Within r²SCAN, NaSr2LaTi4O12 (P-42m) is found to have a mean atoms-in-molecules (AIM) basin volume for Na of 8.5 Å^3, a mean atoms-in-molecules (AIM) basin volume for Sr of 15.3 Å^3, a mean atoms-in-molecules (AIM) basin volume for La of 17.3 Å^3, a mean atoms-in-molecules (AIM) basin volume for Ti of 6.7 Å^3 and a mean atoms-in-molecules (AIM) basin volume for O of 12.7 Å^3.
eta-carbide Mn3W3C (double counting: fixed, bands: pbesol, kelvin: 600) was studied in PBEsol+DMFT at 600 K with a fixed double counting, where its smaller of the magnetic-ion shares of the valence and conduction band edge states in DMFT, taken as 0 when no gap exists or a wide band sets it equals 0.00 %.